Calculated properties

We ran DFT (r2SCAN) on Gd₂Na₂Cs₄H₃F₉ [Pm-3m, No. 221] (remark: the magnetic order is undecided) and found that its magnetic moment is 14.0 μB/formula unit.
When MnCoF₆ [R-3, No. 148] is calculated with DFT (r2SCAN), the net moment per formula unit is 0.00 μB.
We ran DFT (r2SCAN) on Ni₂AcGe [R-3m, No. 166] and found that its magnetic moment per formula unit is 0.00 μB.
We ran DFT (r2SCAN) on Li2Fe2Os2O9 [P-3c1] and found that its total magnetic moment is 0.00 μB/formula unit.
When SiAs₂Se₅ [P-1, No. 2] is calculated with DFT (r2SCAN), the net magnetic moment is 0.00 μB per formula unit.
When CaGePN₃ [Cmc2₁, No. 36] is calculated with DFT (r2SCAN), the net moment per formula unit is 0.00 μB.
When CsMnRuO6 [P-31m] is calculated with hybrid DFT (HSE06) (remark: doubtful; another spin order may be lower), the net magnetic moment is 1.52 μB/formula unit.
When Pt2Ni2Cu3Ru [I4mm] is calculated with r2SCAN-L (remark: another spin order may be lower), the net moment per formula unit is 1.62 μB.
When LaGdCo6B4 [P6/mmm] is calculated with BEEF-vdW (remark: another spin order may be lower), the net magnetic moment is 7.00 μB per formula unit.
When Tc₃Zr₄BaAs [P4/nmm, No. 129] is calculated with DFT (r2SCAN), the net moment is 0.00 μB/formula unit.
When CrGdCl₆ [C2, No. 5] is calculated with r2SCAN+U+rVV10, the magnetic moment is 4.0 μB/formula unit.
We ran WC on MnRbBr₃ [P6₃/mmc, No. 194] (remark: not the ground state) and found that its magnetic moment per formula unit is 5.0 μB.